formula & space group & system & method & remark & result \\
\hline
BaAuCdGe2 & I-4m2 & - & r2SCAN & - & (ρλ)_c 20.25 10⁻¹⁶ Ω m² \\
Na2ZnGe & Cmcm & electrons & r2SCAN+SOC & The undoped crystal's own electrons and holes change the coefficient by 10 μV/K or more up to 10²⁰ per cm³ at 300 K, up to 10²⁰ at 600 K and up to 10²⁰ at 900 K, and the second set's often at heavier doping and lower temperature too. Those values hang on the overlap, and on giving electrons and holes the same relaxation time. r2SCAN can close a real gap. HSE06 gives these bands no gap & thermoelectric power (TEP) at 300 K with doping of 1e+18 per cubic centimetre -35 uV/K; thermoelectric power (TEP) at 300 K with doping of 1e+19 per cubic centimetre -37 uV/K; thermoelectric power (TEP) at 300 K with doping of 1e+20 per cubic centimetre -52 uV/K; thermoelectric power (TEP) at 300 K with doping of 1e+21 per cubic centimetre -34 uV/K \\
Si2N2O & Cmc21 & vacancy of O next to a vacancy of Si & HSE06 & v_O–v_Si(-4) may not be converged; shallow levels aren't counted & minimum stable defect charge q -4 e \\
ordered ZnS$_{0.8}$Te$_{0.2}$ & No. 160 & P = 3 GPa & HSE06 & - & theoretical bandgap 1.2 eV \\
K$_2$CaThSe$_4$ & No. 10 & T/K = 600 & r2SCAN+rVV10 & - & upper cut-off frequency enclosing 50% of the integrated spectral thermal conductivity κ(ω) for 100 nm grains 56 cm⁻¹; upper cut-off frequency enclosing 90% of the integrated spectral thermal conductivity κ(ω) for 100 nm grains 117 cm⁻¹ \\
K2O & Pnma & - & r2SCAN & - & lowest Γ-point phonon frequency excluding acoustic modes (imaginary reported as negative) 66.57 cm⁻¹; mean clamped-ion dielectric constant 3.019; direction-averaged n(0) 1.738 \\
Y6AsP5 & C2/m & - & HSE06 & - & theoretical bandgap 0.0 eV \\
CaPd$_2$P$_2$ & No. 139 & - & r2SCAN & - & a-axis plasma energy 4.5 eV; c-axis plasma frequency 6.2 eV \\